Simulation summary

Crystal, Space group, Functional, Hole effective mass in the Fröhlich model [m_e], Electron Fröhlich mass [m_e]
BiInSe2, R3m, r2SCAN, 0.29, 0.28
rock-salt CdS, Fm-3m, r2SCAN, 0.72, 0.24
wurtzite SZn, P6_3mc, r2SCAN, 0.87, 0.20
GaAlSb2, P-4m2, r2SCAN, 0.35, 0.14